[r2SCAN+U] Bi2MgMnO6 in C2/c, monoclinic: unit-cell volume = 474.4 Å³, number of atoms in the cell = 40
[PBEsol] MnIr2Co in I-4m2, tetragonal: unit-cell volume (8 atoms) = 99.50 Å³, volume per atom = 12.44 Å³
[r2SCAN] LaAu4Sn12 in Im-3, cubic: unit-cell volume (34 atoms) = 886.0 Å³
[r2SCAN] Zr3IrCu2Al3 in P-62m, hexagonal: unit-cell volume (9 atoms) = 151.7 Å³
[r2SCAN] NaTi2Nb2N5 in C2/m, monoclinic: unit-cell volume = 203.2 Å³, number of formula units Z = 2
[HSE06] Zr3Bi2Sb in Cmcm, orthorhombic: unit-cell volume = 584.2 Å³, number of atoms in the cell = 24, volume per atom = 24.34 Å³
[LDA] Sn2CGe in P3m1, trigonal: unit-cell volume (Z = 1) = 83.05 Å³
[r2SCAN+D3(BJ)] HfTi3C2N2 in I4/mmm, tetragonal: unit-cell volume (16 atoms) = 165.0 Å³, volume per atom = 10.31 Å³
[r2SCAN] TaCo9Al2 in P4/mmm, tetragonal: unit-cell volume = 140.9 Å³, number of formula units Z = 1
[r2SCAN+U] MnF4 in P-1, triclinic: unit-cell volume = 180.2 Å³, number of formula units Z = 3
[r2SCAN+rVV10] Pd2S3 in Pmmn, orthorhombic: unit-cell volume = 212.1 Å³, number of atoms in the cell = 10, volume per atom = 21.21 Å³
[LDA] hexagonal BN: unit-cell volume (4 atoms) = 34.99 Å³, volume per atom = 8.747 Å³
[r2SCAN+rVV10] BiInTe in P3m1, trigonal: unit-cell volume (Z = 2) = 217.3 Å³
[r2SCAN+rVV10] (NO2)8Tc(AsF6)7F6 in P1, triclinic: unit-cell volume = 961.6 Å³, number of atoms in the cell = 80, volume per atom = 12.02 Å³
[LDA] Y3C2 in C2/m, monoclinic: unit-cell volume (Z = 2) = 197.4 Å³
[HSE06+D3] α-TiNBr in Pmmn, orthorhombic: unit-cell volume (Z = 2) = 104.8 Å³
[HSE06] LaAlTeO6 in P-31c, trigonal: unit-cell volume = 232.0 Å³, number of formula units Z = 2, volume per atom = 12.89 Å³
[WC] BaSrY4O8 in F-43m, cubic: unit-cell volume (56 atoms) = 950.4 Å³
[PBEsol] Cd3In in R-3m, rhombohedral: unit-cell volume (hexagonal axes, Z = 3) = 266.7 Å³
[r2SCAN] BaMgAg2Ga in Imm2, orthorhombic: unit-cell volume (10 atoms) = 248.6 Å³
[ωB97X] WMoO6 in R3m: unit-cell volume (hexagonal axes, 24 atoms) = 341.2 Å³
[PBE] Na2TaNbO6 in Fm-3m, cubic: unit-cell volume = 503.2 Å³, number of formula units Z = 4
[LDA] C54-TiSi2: unit-cell volume (Z = 8) = 324.0 Å³, volume per atom = 13.50 Å³
[PBEsol] RbKAu2 in Amm2, orthorhombic: unit-cell volume = 263.8 Å³, number of formula units Z = 2